compound & symmetry & theory & result \\
\hline
GdGaCl & P-3m1 & r2SCAN+rVV10 & unit cell volume 146.2 Å³; number of formula units Z 2 \\
Ge2IrNi & P21/m, #11 & GGA-PBEsol & cell volume V (8 atoms) 115.7 Å³; volume per atom 14.46 Å³ \\
N4NaScTi2 & R-3m, #166 & r²SCAN & unit cell volume (hexagonal axes) 259.2 Å³; number of atoms in the cell 24 \\
Ba2Br6KNa & R3, #146 & PET-OMat-S (machine-learned potential) & cell volume (hexagonal axes, 30 atoms) 1238 Å³; volume per atom 41.27 Å³ \\
O8SiZr3 & P2/m, #10 & rigid-ion Morse (force field) & unit cell volume (Z = 1) 139.9 Å³ \\
L21 AlAu2Mn & - & r²SCAN & cell volume (Z = 4) 260.1 Å³ \\
AsMn2SbO6 & R3m & GGA-PBE & cell volume V (hexagonal axes, Z = 3) 395.8 Å³ \\
MoNbSn & Cmcm, #63 & r²SCAN & volume of the conventional unit cell 218.4 Å³; number of atoms in the cell 12 \\